## Fr3SeF7 (P4/mbm)
r²SCAN results
mean Bader basin volume (Fr): 39.6 Å³
mean Bader basin volume (Se): 9.4 Å³
mean Bader basin volume (F): 16.4 Å³

## SZO (SrZrO$_3$) (No. 99)
r²SCAN results
mean Bader basin volume (Sr): 17.6 Å³
mean Bader basin volume (Zr): 9.7 Å³
mean Bader basin volume (O): 14.8 Å³

## NbPd$_2$Ru (No. 123)
r²SCAN results
mean Bader basin volume (Nb): 12.6 Å³
mean Bader basin volume (Ru): 16.0 Å³
mean Bader basin volume (Pd): 15.6 Å³

## Co$_2$FeGd$_2$ (No. 71)
r²SCAN results
mean Bader basin volume (Gd): 18.6 Å³
mean Bader basin volume (Fe): 18.0 Å³
mean Bader basin volume (Co): 18.5 Å³

## C$_3$Hf$_2$Sn$_3$Zr$_4$ (No. 15)
r²SCAN results
mean Bader basin volume (Hf): 14.0 Å³
mean Bader basin volume (Zr): 14.1 Å³
mean Bader basin volume (Sn): 28.4 Å³
mean Bader basin volume (C): 14.8 Å³

## NbRuRhGe (I-4m2)
r²SCAN results
mean Bader basin volume (Nb): 12.4 Å³
mean Bader basin volume (Ru): 16.3 Å³
mean Bader basin volume (Rh): 16.1 Å³
mean Bader basin volume (Ge): 14.2 Å³

## Al$_3$Ge$_2$Y$_3$Zn (No. 189)
r²SCAN results
mean Bader basin volume (Y): 16.1 Å³
mean Bader basin volume (Zn): 21.9 Å³
mean Bader basin volume (Al): 16.5 Å³
mean Bader basin volume (Ge): 30.0 Å³

## IrRh$_5$ (No. 12)
r²SCAN results
mean Bader basin volume (Rh): 13.5 Å³
mean Bader basin volume (Ir): 15.2 Å³

## Cl$_6$K$_2$LiNi (No. 166)
r2SCAN+U results
mean Bader basin volume (K): 21.9 Å³
mean Bader basin volume (Li): 3.5 Å³
mean Bader basin volume (Ni): 9.3 Å³
mean Bader basin volume (Cl): 29.6 Å³

## AgBa$_2$PdSb$_2$ (No. 187)
r2SCAN+rVV10 results
mean Bader basin volume (Ba): 28.1 Å³
mean Bader basin volume (Pd): 27.3 Å³
mean Bader basin volume (Ag): 26.3 Å³
mean Bader basin volume (Sb): 36.5 Å³

## Hf3NbZn8 (R3m)
r²SCAN results
mean Bader basin volume (Hf): 16.3 Å³
mean Bader basin volume (Nb): 18.4 Å³
mean Bader basin volume (Zn): 15.2 Å³